orthorhombic V$_{11}$Ir (Immm, orthorhombic) by r²SCAN => volume 13.2 Å³ per atom
I4/m Ti5Se4(100) on Fm-3m BaS(100) by r²SCAN+rVV10 (remark: this method failed a lab check: work of separation) => work of separation 0.342 J/m²
Cl interstitial at the NiGe/Ge interface with NiGe(212) ∥ Ge(001), 0.78×10¹⁴ atoms/cm² by r²SCAN (remark: another sort of site lies lower; the contact is strongly strained; an idealized interface; this method failed its lab check) => segregation energy (from the interior of Ge) -1.98 eV, segregation energy (from the interior of NiGe) -3.08 eV
quadruple perovskite SrCu$_3$Ru$_4$O$_{12}$ by r²SCAN => plasma frequency 2.25 eV, rms Fermi velocity 2.48 ×10⁵ m/s, resistivity times mean free path 26.3 ×10⁻¹⁶ Ω m², spin polarisation of current -100 %